Calculated properties

formula  space group  theory  hyperbolic spectral bandwidth Δ(ħω) [eV]  ⟨ε_2^inter⟩ (800–2500 nm)
Ag₂AlCa₃  P4/mmm, no. 123  r2SCAN meta-GGA  0.00  22
Ag₄RhY₅  P4/mmm, no. 123  r2SCAN meta-GGA  0.00  25
GaMnSc  Imma, no. 74  r2SCAN meta-GGA  0.00  30
BiIn₂La₈  C2/m, no. 12  r2SCAN meta-GGA  0.00  49
Ga₃Mg₂Pt₄  Cmce, no. 64  r2SCAN meta-GGA  0.00  56
Ca₂Ga₄Pd₃  Fmmm, no. 69  r2SCAN meta-GGA  0.00  50
InSn₄Te₅  Immm, no. 71  r²SCAN+rVV10  0.00  37
Mg₄Rh  Pbam, no. 55  r2SCAN meta-GGA  0.00  27
AgAu₂Zn₂  P4/mbm, no. 127  r2SCAN meta-GGA  0.00  33
LaSe₂Sr  R3̄m, no. 166  r²SCAN+rVV10  0.00  3.1
CaLa2Ag  Immm  r2SCAN meta-GGA  0.00  46
Al₈Co₄Hf  I4/mmm, no. 139  r2SCAN meta-GGA  0.00  46